Computed values

Compound  Symmetry  Theory  Remark  Result
K4Ag2Au2Se3S  Imm2, orthorhombic  MACE-MPA-0 (machine-learned potential)  -  G_VRH 14.65 GPa; VRH Young's modulus 38.06 GPa; frequency of the highest optical mode at Γ in the computed cell 228.0 1/cm; ΔE_mix vs. P-6m2 K2AgAuS2 and P-6m2 K2AgAuSe2 -0.120 meV per atom; ν_VRH 0.299; polycrystalline longitudinal sound velocity 3.172 km s⁻¹
MgSc2Te4  R-3m  PET-MAD-S 1.6+D3(BJ) (machine-learned potential)  -  G_VRH 19.88 GPa; VRH Young's modulus 49.43 GPa; stiffness matrix element C11 76.32 GPa; stiffness matrix element C12 17.71 GPa; stiffness matrix element C13 15.94 GPa; stiffness matrix element C33 45.67 GPa
Ru2TaNbN4  P3m1, trigonal  SevenNet-l3i5 (machine-learned potential)  doubtful: it relaxed to a cell whose proportions differ from the given one's by over 8%  G_VRH 25.16 GPa; VRH Young's modulus 72.68 GPa; stiffness matrix element C11 232.0 GPa; stiffness matrix element C12 166.7 GPa; stiffness matrix element C13 237.8 GPa; stiffness matrix element C33 449.4 GPa
Ta5Sb  P2/m, monoclinic  SevenNet-l3i5 (machine-learned potential)  doubtful: it relaxed to a cell whose proportions differ from the given one's by over 8%  G_VRH 21.36 GPa; VRH Young's modulus 61.76 GPa; ν_VRH 0.446; polycrystalline longitudinal sound velocity 3.800 km s⁻¹; transverse sound velocity v_t of the polycrystalline aggregate 1.185 km s⁻¹; Debye characteristic temperature from elastic data 151.5 K